Calculated properties

We ran r²SCAN+rVV10 on Y(HSeO₃)(SeO₃)·2H₂O (#19) and found that its mean Bader charge on yttrium atoms is 2.33 e, its mean Bader charge on hydrogen atoms is 0.63 e, its mean Bader charge on selenium atoms is 2.10 e and its mean Bader charge on oxygen atoms is -1.21 e.

We ran r²SCAN on Pt₄Cu₃Al (#139) and found that its mean Bader charge on platinum atoms is -0.82 e, its mean Bader charge on copper atoms is 0.37 e and its mean Bader charge on aluminum atoms is 2.20 e.

We ran r²SCAN on Y₃Pd (#63) and found that its mean Bader charge on yttrium atoms is 0.87 e and its mean Bader charge on palladium atoms is -2.61 e.

We ran r²SCAN on Li₄Pt₂AlGe (#115) and found that its mean Bader charge on lithium atoms is 0.85 e, its mean Bader charge on platinum atoms is -2.36 e, its mean Bader charge on aluminum atoms is 1.51 e and its mean Bader charge on germanium atoms is -0.17 e.

We ran r²SCAN on Ni6IrZn3 (P21/m) and found that its mean Bader charge on nickel atoms is -0.06 e, its mean Bader charge on iridium atoms is -0.38 e and its mean Bader charge on zinc atoms is 0.24 e.

We ran r²SCAN on Ca₃Zn₂ (#71) and found that its mean Bader charge on calcium atoms is 1.22 e and its mean Bader charge on zinc atoms is -1.83 e.

When C17H8AgF3N2O3S (P-1) is calculated with r²SCAN+rVV10, the mean Bader charge on fluorine atoms is -0.68 e.

We ran r²SCAN on ScMnFeSi₂ (#119) and found that its mean Bader charge on scandium atoms is 1.59 e, its mean Bader charge on manganese atoms is 0.21 e, its mean Bader charge on iron atoms is -0.14 e and its mean Bader charge on silicon atoms is -0.83 e.

When SrPd4Zn8 (I4/mmm) is calculated with r²SCAN, the mean Bader charge on strontium atoms is 1.37 e, the mean Bader charge on palladium atoms is -0.69 e and the mean Bader charge on zinc atoms is 0.17 e.

We ran r²SCAN on V₂O₃(SO₄)₂ (#14) and found that its mean Bader charge on vanadium atoms is 2.33 e, its mean Bader charge on sulfur atoms is 4.11 e and its mean Bader charge on oxygen atoms is -1.17 e.

We ran r²SCAN on Ca5Ge2Bi (I4/mcm) and found that its mean Bader charge on calcium atoms is 1.31 e, its mean Bader charge on germanium atoms is -1.99 e and its mean Bader charge on bismuth atoms is -2.24 e.

We ran r²SCAN on Sr₂Ag₃Ge (#25) and found that its mean Bader charge on strontium atoms is 1.40 e, its mean Bader charge on silver atoms is -0.66 e and its mean Bader charge on germanium atoms is -0.83 e.

We ran r²SCAN on Hf₄SnS₈ (#166) and found that its mean Bader charge on hafnium atoms is 2.10 e, its mean Bader charge on tin atoms is 1.29 e and its mean Bader charge on sulfur atoms is -1.21 e.

When LaPdScTe₃ (#11) is calculated with r²SCAN+rVV10, the mean Bader charge on lanthanum atoms is 1.66 e, the mean Bader charge on palladium atoms is -0.40 e, the mean Bader charge on scandium atoms is 1.66 e and the mean Bader charge on tellurium atoms is -0.97 e.

We ran r²SCAN on Ca₂AmSbO₆ (#7) and found that its mean Bader charge on calcium atoms is 1.59 e, its mean Bader charge on americium atoms is 2.09 e, its mean Bader charge on antimony atoms is 3.03 e and its mean Bader charge on oxygen atoms is -1.38 e.

When BaSc₂Pd₉ (#166) is calculated with r²SCAN, the mean Bader charge on barium atoms is 1.24 e, the mean Bader charge on scandium atoms is 1.68 e and the mean Bader charge on palladium atoms is -0.51 e.

We ran r²SCAN on GdCuPb (#194) and found that its mean Bader charge on gadolinium atoms is 1.51 e, its mean Bader charge on copper atoms is -0.41 e and its mean Bader charge on lead atoms is -1.09 e.

When MgAu₁₀ (#12) is calculated with r²SCAN, the mean Bader charge on magnesium atoms is 1.66 e and the mean Bader charge on gold atoms is -0.17 e.

We ran r²SCAN on Sr₂Rh₇P₆ (#113) and found that its mean Bader charge on strontium atoms is 1.45 e, its mean Bader charge on rhodium atoms is -0.24 e and its mean Bader charge on phosphorus atoms is -0.21 e.

We ran r²SCAN on Sr2P2S6 (P21/c) and found that its mean Bader charge on strontium atoms is 1.59 e, its mean Bader charge on phosphorus atoms is 1.35 e and its mean Bader charge on sulfur atoms is -0.98 e.

When HgCd₂ (#139) is calculated with r²SCAN, the mean Bader charge on mercury atoms is -0.43 e and the mean Bader charge on cadmium atoms is 0.21 e.

We ran r²SCAN on Sc₂MnSi₂ (#127) and found that its mean Bader charge on scandium atoms is 1.49 e, its mean Bader charge on manganese atoms is -0.06 e and its mean Bader charge on silicon atoms is -1.46 e.

We ran r²SCAN on HfTaNb₂C₄ (#10) and found that its mean Bader charge on hafnium atoms is 2.03 e, its mean Bader charge on tantalum atoms is 2.03 e, its mean Bader charge on niobium atoms is 1.84 e and its mean Bader charge on carbon atoms is -1.94 e.

When Na3FeIn2O6 (C2/m) is calculated with r²SCAN+U, the mean Bader charge on sodium atoms is 0.87 e, the mean Bader charge on iron atoms is 1.89 e, the mean Bader charge on indium atoms is 1.88 e and the mean Bader charge on oxygen atoms is -1.37 e.

When HfZrO4 (I41md) is calculated with r²SCAN, the mean Bader charge on hafnium atoms is 2.74 e, the mean Bader charge on zirconium atoms is 2.70 e and the mean Bader charge on oxygen atoms is -1.36 e.

When inverse spinel Mg2SnO4 (Imma) is calculated with r²SCAN, the mean Bader charge on magnesium atoms is 1.75 e, the mean Bader charge on tin atoms is 2.52 e and the mean Bader charge on oxygen atoms is -1.50 e.

We ran r²SCAN on Nb₄C₂BiS (#187) and found that its mean Bader charge on niobium atoms is 1.43 e, its mean Bader charge on carbon atoms is -1.88 e, its mean Bader charge on bismuth atoms is -0.67 e and its mean Bader charge on sulfur atoms is -1.27 e.

We ran r²SCAN on RhPt5Zn6 (P2/m) and found that its mean Bader charge on rhodium atoms is -0.40 e, its mean Bader charge on platinum atoms is -0.69 e and its mean Bader charge on zinc atoms is 0.64 e.

We ran r²SCAN+rVV10 on neptunium(III) bromide (NpBr₃) (#63) and found that its mean Bader charge on neptunium atoms is 1.97 e and its mean Bader charge on bromine atoms is -0.66 e.

We ran r²SCAN+U on hexagonal RbNiF3 (P63/mmc) and found that its mean Bader charge on rubidium atoms is 0.91 e, its mean Bader charge on nickel atoms is 1.48 e and its mean Bader charge on fluorine atoms is -0.80 e.

We ran r²SCAN on Pd₁₂Ag₃Au (#123) and found that its mean Bader charge on palladium atoms is -0.03 e, its mean Bader charge on silver atoms is 0.16 e and its mean Bader charge on gold atoms is -0.15 e.

When Li2Eu5O8 (C2/m) is calculated with r²SCAN, the mean Bader charge on lithium atoms is 0.87 e, the mean Bader charge on europium atoms is 1.93 e and the mean Bader charge on oxygen atoms is -1.43 e.